Computed values

crystal & symmetry & case & method & remark & result \\
\hline
cubic Sc3Se3S(100) slab & No. 214 & - & DFT (r2SCAN) & on (100), next to Sc & r2SCAN E_act for H2_ads dissociation 1.37 eV; r²SCAN barrier height Eb for dissociative chemisorption of gaseous H2 1.187 eV; dissociative chemisorption energy of H2 with fragments on neighbouring sites at the r²SCAN level 0.85 eV; energy of the H2 dissociation transition state with the r2SCAN functional 1.19 eV \\
Zr4GaN2 & Cmcm & (130) surface & DFT (r2SCAN) & on (130), next to Zr & r2SCAN E_act for H2_ads dissociation 0.22 eV; energy of the H2 dissociation transition state with the r2SCAN functional -0.17 eV \\